{"compound": "MoHf5N6(10-10) surface", "space_group": "P-62m, no. 189", "system": "thickness t = 4.6 Å", "method": "r2SCAN+SOC", "remark": "doubtful: it includes the strain energy of another functional's geometry", "γ_surf [J/m²]": 2.7}
{"compound": "TiBaS4(001) surface", "space_group": "C2/c, no. 15", "system": "thickness t = 11.1 Å", "method": "r²SCAN", "surface electron affinity (EA) [eV]": 3.9}